Computed values

crystal	symmetry	system	method	remark	result
InAl2P2Sb	I-4m2	-	PBEsol	-	bulk modulus 67 GPa
GdZnAl	P63/mmc	-	r2SCAN	-	absorption of a small sphere in water (400 to 700 nm) 17 μm²/μm³; absorption of a small sphere in water (700 to 1350 nm) 6.1 μm²/μm³
Mo7Re4RuAl2	P4/mmm	(111) face	r2SCAN	-	surface energy 2.94 J/m²
SnPO3F	P21/c	holes	HSE06+SOC	-	Seebeck coefficient at 600 K (doping 1e+18 per cm³) 677 μV/K; Seebeck coefficient at 600 K (doping 1e+19 per cm³) 479 μV/K; Seebeck coefficient at 600 K (doping 1e+20 per cm³) 286 μV/K; Seebeck coefficient at 600 K (doping 1e+21 per cm³) 115 μV/K
BaSi on top of Ge(111)	-	-	r2SCAN with HSE06 band edges	-	electron barrier 0.62 eV; hole barrier 0.04 eV
PtS2	P63mc	two-dimensional (2D) nanosheet, 1 layer	sX-LDA	-	calculated smallest direct gap 2.309 eV
MnAg2Au8	C2/m	-	r2SCAN	-	states at Fermi level with spin-orbit coupling 0.29 per eV per atom
Ti0.519Hf0.481Se2	P-3m1	random solid solution	HSE06	-	calculated least direct gap 1.15 eV
YAgIn2	I4/mmm	-	r2SCAN	-	volume 23.0 Å³ per atom
Mg2HfIn	P4/mmm	Ga substituting for In (Ga_In), 1 in 8	HSE06	-	density of states within about 0.4 eV of the Fermi level 0.359 states/eV per atom
CuCdAlS3	Cm	electrons	HSE06+SOC	-	highest power factor over relaxation time (300 K) 1.9 ×10¹⁰ W/(m K² s); highest power factor over relaxation time (600 K) 5.2 ×10¹⁰ W/(m K² s); highest power factor over relaxation time (900 K) 9.2 ×10¹⁰ W/(m K² s)
FeCoPd2	Cm	-	r2SCAN	-	volume 13.4 Å³ per atom
HfSn2PtS8	C2/m	-	SevenNet-0 (machine-learned potential)	-	formation energy -0.63 eV per atom
CuZnRhF6	P42nm	-	r2SCAN	-	nearest neighbours (Rh–F) 2.02 Å; nearest neighbours (Zn–F) 2.02 Å; nearest neighbours (Cu–F) 2.07 Å
C20H20S2	P-1	-	r2SCAN+rVV10	-	elastic constant (C44) 7.2 GPa; elastic constant (C55) 9.8 GPa; elastic constant (C66) 8.4 GPa; elastic constant (C14) -3.9 GPa; elastic constant (C15) -2.2 GPa; elastic constant (C16) 1.4 GPa
IrSi3P2	P1	-	r2SCAN	signs depend on the cell's orientation	ions' part of the Pockels coefficient (r33) 0.10 pm/V; ions' part of the Pockels coefficient (r53) 0.06 pm/V; ions' part of the Pockels coefficient (r12) 0.16 pm/V; ions' part of the Pockels coefficient (r31) -0.09 pm/V; ions' part of the Pockels coefficient (r61) 0.00 pm/V; ions' part of the Pockels coefficient (r11) -0.03 pm/V
Mg2Ag5Zn2	P-6m2	-	r2SCAN	-	electrons per atom (filled shells, Ag 4d) 9.9; band centre from the Fermi level (filled shells, Ag 4d) -5.21 eV; electrons per atom (filled shells, Zn 3d) 10; band centre from the Fermi level (filled shells, Zn 3d) -7.57 eV
BaPdZn	P63/mmc	-	r2SCAN	-	shear modulus 17.4 GPa; Young's modulus 46.5 GPa; Poisson ratio 0.34; density 6.43 g/cm³; hydrostatic bulk modulus 45.9 GPa; universal anisotropy index 0.34
Ag2SiSe3	Cc	-	r2SCAN+SOC	-	undoped carriers of each sign (900 K) 9.1e+15 per cm³
SnSe	-	two-dimensional (2D) nanosheet	SevenNet-0 (machine-learned potential)	without LO-TO splitting	highest zone-center phonon 147 cm⁻¹
Mg2V3O8	C2/m	+1.5% biaxial strain in the (001) plane	PBEsol	-	magnetic moment 0.08 μB per atom
C12H8N4O14Pr2	C2/c	-	r2SCAN+rVV10	4f levels left out	exfoliation energy 40.7 meV/Å²; exfoliation energy 46 meV/atom; exfoliation energy without relaxing the layer 54.0 meV/Å²; layer ionisation energy 6.49 eV
TiCo4Ir	F-43m	-	r2SCAN	-	log moment slope with log volume 0.84; hydrostatic bulk modulus 226 GPa
MnNi4	I4/m	(101) face	r2SCAN	-	surface energy 2.40 J/m²